With TPSS, we obtain for monoclinic AgMnO₂ [C2/m] ((100) in-plane biaxial strain of -1%) (remark: not the ground state) a DOS within ~0.2 eV of E_F of 0.049 states/eV per atom, an electron spin polarization in an energy window around E_F of 66.10 % and a largest local magnetic moment (spin contribution) of 3.592 Bohr magnetons.

Calculations on orthorhombic La₃Mn₂N₅(010) surface [Immm] (3.7 Å thick film) with PBEsol (remark: not the ground state) yield a DOS within ~0.2 eV of E_F of 0.420 states/eV per atom, an electron spin polarization in an energy window around E_F of 49.37 % and a largest local magnetic moment (spin contribution) of 2.050 Bohr magnetons.

Calculations on antiperovskite Sc₃InN (uniaxial [001] strain of +0.5%) with r2SCAN yield a DOS within ~0.2 eV of E_F of 0.483 states/eV per atom, an energy relative to the unstrained structure of 0.248 meV atom⁻¹ and a stress along the uniaxial loading direction (positive for tension) of 1.008 GPa.

Calculations on rhombohedral Al₄Sb₃As [R3̄m] (at p = 6 GPa) with r2SCAN yield a DOS within ~0.2 eV of E_F of 0.362 states/eV per atom.

With LDA, we obtain for tetragonal LaPtAs [I4₁md] a DOS within ~0.2 eV of E_F of 0.510 states/eV per atom.

With LDA, we obtain for rhombohedral WTaTe₄ [R3m] a DOS within ~0.2 eV of E_F of 0.527 states/eV per atom.

With PBEsol, we obtain for CsCl-type MnPd (remark: not the ground state) a DOS within ~0.2 eV of E_F of 0.584 states/eV per atom, an electron spin polarization in an energy window around E_F of -54.98 % and a largest local magnetic moment (spin contribution) of 3.949 Bohr magnetons. Experiment gives MnPd (P4/mmm) an ordered moment of 4.4 μB (for Mn, neutron diffraction).

Calculations on trigonal MgLuAu₂Zn₂ [P3̄m1] with HSE06 yield a DOS within ~0.2 eV of E_F of 0.343 states/eV per atom.

Calculations on cubic ScCdNi₄ [F4̄3m] with PBEsol yield a DOS within ~0.2 eV of E_F of 0.688 states/eV per atom.

Calculations on V2CSn MAX phase [P63/mmc] with HISS yield a DOS within ~0.2 eV of E_F of 0.341 states/eV per atom, a Hill shear modulus of 78.28 GPa, a modulus of elasticity (Hill average) of 193.7 GPa, an elastic tensor component C11 of 205.5 GPa, an elastic tensor component C12 of 95.69 GPa and an elastic tensor component C13 of 55.49 GPa.

With r2SCAN+rVV10, we obtain for tetragonal TiHfGe [P4/nmm] (remark: doubtful: the average over energy may be far from the value at the Fermi level itself, and can even change the other way) a DOS within ~0.2 eV of E_F of 0.772 states/eV per atom.

Calculations on NbFe4Au [F-43m] (on the lattice of ZrFe4Au) with r2SCAN yield a DOS within ~0.2 eV of E_F of 0.817 states/eV per atom, an electron spin polarization in an energy window around E_F of -37.77 % and a largest local magnetic moment (spin contribution) of 2.740 Bohr magnetons.

Calculations on tetragonal BaMg₂AuZn(100) surface [I4mm] (6.7 Å thick film) with MS1 (remark: doubtful) yield a DOS within ~0.2 eV of E_F of 0.702 states/eV per atom.

With vdW-DF, we obtain for tetragonal CrIr₄Rh₂Pd [P4̄m2] a DOS within ~0.2 eV of E_F of 1.003 states/eV per atom, an electron spin polarization in an energy window around E_F of 7.48 % and a largest local magnetic moment (spin contribution) of 1.175 Bohr magnetons.

With AM05, we obtain for tetragonal VPd₂Au [P4/mmm] (uniaxial [100] strain of -0.75%) a DOS within ~0.2 eV of E_F of 0.864 states/eV per atom and an average v_F of 4.207 10⁵ m/s.

With LDA (VWN), we obtain for hexagonal CrSnO₂ [P6₃/mmc] (remark: doubtful: the average over energy may be far from the value at the Fermi level itself, and can even change the other way) a DOS within ~0.2 eV of E_F of 0.149 states/eV per atom and an electron spin polarization in an energy window around E_F of 30.86 %.